Computed values

Task: estimate the r2SCAN result for trigonal Ti10Si7 (space group P-31m, trigonal).
Answer: shear modulus 97.8 GPa, Young's modulus 240 GPa, lateral contraction ratio ν 0.23, density ρ 4.35 g/cm3, incompressibility K 147 GPa and universal elastic anisotropy (A_U) 0.24

Q: What does r2SCAN+U give for monoclinic FeIF3 (space group P21/c, monoclinic)?
A: The Fe–F nearest-neighbor distance is 1.81 Å and the smallest iodine–iodine separation d_min is 2.70 Å.

Q: What does r2SCAN give for the (110) surface of YRu2Zn20 (space group Fd-3m) (ending in 5 Zn over 2 Zn)?
A: The workfunction is 4.24 eV.

Task: estimate the r2SCAN result for hexagonal Rh6CrV (space group P-6m2, hexagonal).
Answer: shear modulus 127 GPa, Young's modulus 328 GPa, lateral contraction ratio ν 0.29, density ρ 11.1 g/cm3, incompressibility K 257 GPa and universal elastic anisotropy (A_U) 0.25

Q: What does r2SCAN give for Sr2HoSbO6 (space group P21/c)?
A: The magnitude of the Sb quadrupole coupling constant is 10.3 MHz and the highest Sb NQR frequency is 2.78 MHz.

Task: estimate the r2SCAN result for the (010) face of orthorhombic MoVAlO7 (space group Pnma, orthorhombic) (terminated by 2 O over AlVMoO3).
Answer: surface energy 0.79 J/m²

Q: What does r2SCAN+U shifted to the HSE06 gap give for orthorhombic nickel(III) phosphate (NiPO4) (space group Pna21, orthorhombic)?
A: The refractive index n along [100] at λ = 589 nm is 2.02, the n_b(589 nm) is 1.98 and the n (E ∥ c, λ = 589 nm) is 1.98.

Q: What does r2SCAN give for rhombohedral BiBaF6 (space group R-3m, rhombohedral) (pressurized to 8 GPa)?
A: The calculated band gap is 0.00 eV.

Q: What does r2SCAN give for Ta2VRh9 (space group P4/mmm)?
A: The Im ε_inter at ħω = 3 eV is 30 and the Im ε_inter at ħω = 5 eV is 8.5.

Task: estimate the PBEsol result for Z phase (CrTaN) (-0.75% equibiaxial strain in (001)).
Answer: lowest Γ-point phonon frequency excluding acoustic modes (imaginary reported as negative) 109.2 cm⁻¹

Q: What does r2SCAN give for tetragonal InTc2Hf3 (space group P4/mmm, tetragonal)?
A: The In 5p electron count per atom (filled states) is 2.4 and the occupied In 5p band center relative to the Fermi level is -2.95 eV.

Q: What does r2SCAN + spin-orbit coupling give for B20 ruthenium monosilicide (remark: The undoped crystal's own electrons and holes change the coefficient by 10 μV/K or more up to 10¹⁹ per cm³ at 300 K, up to 10²¹ at 600 K and up to 10²¹ at 900 K, and the second set's often at heavier doping and lower temperature too. Those values, of which some even have their sign reversed, hang on the gap, and on giving electrons and holes the same relaxation time. HSE06 gives these bands a gap of 0.64 eV)?
A: The electrical conductivity per relaxation time σ/τ of the undoped material at 300 K is 0.23 ×10¹⁸ per Ω m s, the electrical conductivity per relaxation time σ/τ of the undoped material at 600 K is 4.3 ×10¹⁸ per Ω m s and the electrical conductivity per relaxation time σ/τ of the undoped material at 900 K is 13 ×10¹⁸ per Ω m s.

Q: What does HSE06 give for antisite Ga on the As sublattice next to a Si-for-As substitution in ZB gallium(III) arsenide?
A: The (-3/-2) level relative to the valence band maximum is 1.15 eV and the (-3/-2) level's depth below the conduction band minimum is 0.20 eV.

Q: What does r2SCANh give for tetragonal Ga2AgNaO4 (space group I-4, tetragonal)?
A: The volume per atom is 13.2 Å³ per atom.

Q: What does r2SCAN+U give for CoAlO3 (space group R-3)?
A: The bulk modulus B_0 is 262 GPa.

Task: estimate the r2SCAN result for BaMg2ZnGe (space group I4mm).
Answer: resistivity–mean free path product along the worst axis 27.2 ×10⁻¹⁶ Ω m²

Task: estimate the r2SCAN result for triclinic yttrium pyrogermanate (Y2Ge2O7) (space group P-1, triclinic).
Answer: shear modulus 51 GPa and Young's modulus 133 GPa

Q: What does r2SCAN give for orthorhombic RuMo5Nb6 (space group Immm, orthorhombic)?
A: The formation energy from the elements is -0.19 eV atom⁻¹.

Task: estimate the PBEsol result for monoclinic Cd3PbS4 (space group Cm, monoclinic) (+3% equibiaxial strain in (100)).
Answer: lowest Γ-point phonon frequency excluding acoustic modes (imaginary reported as negative) 31.27 cm⁻¹

Task: estimate the r2SCAN result for a neutral vacancy on the Nb sublattice in tetragonal lanthanum niobate (LaNbO4) (space group I41/a, tetragonal) (Nb-rich conditions) (remark: ends as O on Nb's site beside a vacancy of O).
Answer: formation energy E_f 13.85 eV

Q: What does r2SCAN give for the (102) face of tetragonal Cu3TmBa2O6 (space group P4/mmm, tetragonal) (terminated by half a plane of Tm over O) (remark: 4f moments left out)?
A: The Cu magnetic moment (topmost sites, within atomic spheres) is 0.07 Bohr magnetons.

Task: estimate the r2SCAN+rVV10 result for cubic Os2TaTi (space group Fm-3m, cubic).
Answer: shear modulus 124 GPa and Young's modulus 327 GPa

Task: estimate the r2SCAN+rVV10 shifted to the HSE06 gap result for monoclinic (H3O)2SiF6·2H2O (space group P21/c, monoclinic).
Answer: n(0) 1.39, optical dielectric constant 1.92, n(589 nm) 1.39, Δn (long-wavelength limit) 0.019, birefringence at 589 nm 0.020 and Abbe coefficient 120

Q: What does r2SCAN+rVV10 give for trigonal BiSb2Se3 (space group P-3m1, trigonal)?
A: The volume per atom is 28.8 Å³ per atom.